Simulation summary

Task: estimate the r²SCAN result for Cu3In2GaSe6 (001) (C2).
Answer: E_surf 0.41 J m⁻²

Q: What does r²SCAN give for TiNb2C3 (131) (C2/c)?
A: The E_surf is 1.66 J m⁻².

Task: estimate the r²SCAN result for Li4TaO5 (110) (I4/m).
Answer: E_surf 0.45 J m⁻²

Task: estimate the r²SCAN result for Y5Ir3 (100) (P4/ncc) (top layer Y, then Ir).
Answer: E_surf 1.30 J m⁻²

Q: What does r²SCAN give for the (010) surface of Pd5Se (C2/m) (ending in Pd5Se over Pd5Se)?
A: The E_surf is 1.10 J m⁻².

Task: estimate the HSE result for FeRhPd (100) (P4/nmm) (5.4 Å thick layer) (remark: doubtful: it includes the strain energy of another functional's geometry).
Answer: E_surf 1.71 J m⁻²

Task: estimate the r²SCAN result for Ta8Au (100) (I4/mmm).
Answer: E_surf 2.73 J m⁻²

Task: estimate the r²SCAN result for Cs2Zn2As2Cl (112) (I4/mmm).
Answer: E_surf 0.28 J m⁻²